PBEsol run on CdZnO2 (P-4m2) finished: lowest Γ-point phonon frequency excluding acoustic modes (imaginary reported as negative) = 93.65 1/cm, coefficient of linear expansion at 300 K averaged over the three principal axes = 2.237 ppm/K, average Grüneisen parameter at 300 K = 0.331, isobaric heat capacity at 300 K = 83.20 J/(mol K), entropy at 298.15 K = 105.04 J/(mol K)
PBEsol run on SnSi₃ (P-3m1, trigonal) finished: lowest Γ-point phonon frequency excluding acoustic modes (imaginary reported as negative) = 46.93 1/cm, coefficient of linear expansion at 300 K averaged over the three principal axes = 2.596 ppm/K, in-plane (⊥ c) coefficient of linear thermal expansion at 300 K = 2.239 ppm/K, linear expansion coefficient α∥c at 300 K = 3.310 ppm/K, average Grüneisen parameter at 300 K = 0.377, isobaric heat capacity at 300 K = 85.52 J/(mol K)
PBEsol run on VWTiRu (F-43m) finished: lowest Γ-point phonon frequency excluding acoustic modes (imaginary reported as negative) = 197.8 1/cm, coefficient of linear expansion at 300 K averaged over the three principal axes = 6.666 ppm/K, average Grüneisen parameter at 300 K = 1.803, isobaric heat capacity at 300 K = 94.08 J/(mol K), entropy at 298.15 K = 112.60 J/(mol K)
PET-OMAD-S (machine-learned potential) run on AgBiSCl₂ (Cmcm, orthorhombic) finished: lowest Γ-point phonon frequency excluding acoustic modes (imaginary reported as negative) = 32.09 1/cm, coefficient of linear expansion at 300 K averaged over the three principal axes = 20.92 ppm/K, average Grüneisen parameter at 300 K = 1.552, isobaric heat capacity at 300 K = 122.35 J/(mol K), entropy at 298.15 K = 207.05 J/(mol K)
r2SCAN run on Al5P2As2Sb (I-4m2) finished: lowest Γ-point phonon frequency excluding acoustic modes (imaginary reported as negative) = 67.68 1/cm, coefficient of linear expansion at 300 K averaged over the three principal axes = 3.537 ppm/K, average Grüneisen parameter at 300 K = 0.523, isobaric heat capacity at 300 K = 216.1 J/(mol K), entropy at 298.15 K = 259.3 J/(mol K)
PET-OMAD-S (machine-learned potential) run on AlB₄P₄Sb (Imm2, orthorhombic) finished: lowest Γ-point phonon frequency excluding acoustic modes (imaginary reported as negative) = 103.9 1/cm, coefficient of linear expansion at 300 K averaged over the three principal axes = 1.420 ppm/K, average Grüneisen parameter at 300 K = 0.270, isobaric heat capacity at 300 K = 174.1 J/(mol K), entropy at 298.15 K = 162.8 J/(mol K)
r2SCAN run on Sc₂InN₃ (Pmmm, orthorhombic) finished: lowest Γ-point phonon frequency excluding acoustic modes (imaginary reported as negative) = 108.2 1/cm, coefficient of linear expansion at 300 K averaged over the three principal axes = 8.448 ppm/K, average Grüneisen parameter at 300 K = 1.871, isobaric heat capacity at 300 K = 119.70 J/(mol K), entropy at 298.15 K = 112.14 J/(mol K)
PBEsol run on SnSi5 (P3m1) finished: lowest Γ-point phonon frequency excluding acoustic modes (imaginary reported as negative) = 65.88 1/cm, coefficient of linear expansion at 300 K averaged over the three principal axes = 2.517 ppm/K, in-plane (⊥ c) coefficient of linear thermal expansion at 300 K = 2.353 ppm/K, linear expansion coefficient α∥c at 300 K = 2.846 ppm/K, average Grüneisen parameter at 300 K = 0.383, isobaric heat capacity at 300 K = 125.64 J/(mol K)